First-principles data

compound & space group & functional & result \\
\hline
CaCO3 & Ama2 & DFT (PBE) & cell volume (Z = 4) 256.2 Å³ \\
LaScO3 & P3m1 & DFT (PBEsol) & cell volume 67.77 Å³; number of atoms in the cell 5 \\